Task: estimate the PBEsol result for NaLi5Cl3Br3 (P1).
Answer: bulk modulus 21 GPa

Task: estimate the r2SCAN+rVV10 result for Ag3K3As2 (R-3m, no. 166).
Answer: gap slope with pressure -82.6 meV/GPa, theoretical gap slope with log volume 2.41 eV, theoretical least direct gap slope with log volume 2.41 eV and hydrostatic bulk modulus 29.1 GPa